DFT results

Within HSE06 hybrid DFT, the point defect Hᵢ in Sr₃B₆O₁₁F₂ (space group P2₁, no. 4) is found to have a transition level ε(-1/+1) measured from the VBM of 3.86 eV and a transition level ε(-1/+1) measured down from the CBM of 3.38 eV.
Ti3VPd (space group Ima2) was studied in r2SCAN meta-GGA, where its mean Bader basin volume V_Bader of Ti equals 13.3 Å³, its mean Bader basin volume V_Bader of V equals 15.8 Å³ and its mean Bader basin volume V_Bader of Pd equals 24.9 Å³.
C₁₁H₁₀N₂O (space group Cc, no. 9) was studied in r2SCAN+rVV10, where its energy offset between the first and second valence bands equals 0.00 eV.
Within r2SCAN meta-GGA, Mo5Ge3 (space group I4/mcm) (at 600 K) (remark: metallic, and in good metals electrons carry most of the heat; the lattice part leaves out scattering by electrons, so may be too high) is found to have a phononic part of the thermal conductivity for heat flow along the crystallographic a axis of 3.8 W/m·K, a LTC along the b-axis of 3.8 W/m·K and a phonon thermal conductivity parallel to c of 5.0 W/m·K.
Within r2SCAN meta-GGA, the 119Sn Mössbauer spectrum of Sr2AgIn3Sn4 (space group P-4m2) is found to have a ⟨δ⟩ relative to CaSnO₃ or SnO₂ of 2.22 mm/s.
Zn4As2Se (space group R3m) was studied in r2SCAN+rVV10, where its cell volume per atom equals 20.7 A^3/atom.
Within r2SCAN meta-GGA, YbMnGe (space group P6̄2m, no. 189) is found to have a minimum manganese–germanium bond distance d_min of 2.69 Å and a minimum ytterbium–germanium bond distance d_min of 2.95 Å.
Within r2SCAN+rVV10, K₃AuSe₂ (space group R3̄c, no. 167) is found to have a vibrational free energy at 50 K of 19 meV/atom, a vibrational free energy at 100 K of 11 meV/atom, a vibrational free energy at 200 K of -18 meV/atom, a vibrational free energy at 298 K of -60 meV/atom, a vibrational free energy at 600 K of -230 meV/atom and a vibrational free energy at 1000 K of -516 meV/atom.